Simulation summary

| compound | symmetry | method | result |
|---|---|---|---|
| cubic tin monoxide | Fm-3m | LDA | conventional cell volume 125.7 Å³; number of formula units Z 4 |
| monoclinic Ti4Mo3 | Cm | EAM (force field) | conventional cell volume 233.0 Å³; number of formula units Z 2 |
| monoclinic Si2CGe | Cm | PET-OMat-S (machine-learned potential) | conventional cell volume 245.9 Å³; number of atoms in the cell 16 |
| monoclinic CaCd3Zn2N2As2 | Pm | PET-MAD-S 1.6 (machine-learned potential) | conventional cell volume (10 atoms) 180.2 Å³ |
| trigonal Sc3Sb2S | P-3m1 | r2SCAN+rVV10 | conventional cell volume 134.5 Å³; number of formula units Z 1 |
| monoclinic Li2In2GeS6 | Cc | r2SCAN | conventional cell volume 1014 Å³; number of atoms in the cell 44 |
| Fe3Co4PtPd4 | Pmm2 | LDA | conventional cell volume 146.8 Å³; number of atoms in the cell 12; volume per atom 12.23 Å³ |
| rhombohedral Ti2Co3Mg2 | R3m | SevenNet-l3i5 (machine-learned potential) | conventional cell volume (hexagonal axes) 301.3 Å³; number of atoms in the cell 21 |
| tetragonal Zn2SF2 | P42/nmc | r2SCAN+rVV10 | conventional cell volume (10 atoms) 141.9 Å³ |
| rhombohedral RePt3 | R-3m | r2SCAN+rVV10 | conventional cell volume (hexagonal axes, 12 atoms) 178.9 Å³ |
| sinhalite (MgAlBO4) | - | r2SCAN | conventional cell volume 242.2 Å³; number of formula units Z 4 |
| zircon-type scandium phosphate | - | HSE06 | conventional cell volume 251.8 Å³; number of atoms in the cell 24 |